First-principles data

titanium gallium oxide (Ti3Ga2O) (P4132, no. 213) by r²SCAN => density of states at the Fermi level 0.22 per eV per atom
Sc4In2CN (P-3m1) by r²SCAN => density of states at the Fermi level 0.43 per eV per atom